formula  symmetry  theory  300 K effective density of valence-band states N_V [cm^-3]  energy separation to the next valence band of the same spin [eV]  E_VBM − E_VBM(opposite spin) [eV]
Li11Nb12O36  P1  r2SCAN  1.6e+20  0.09  0.13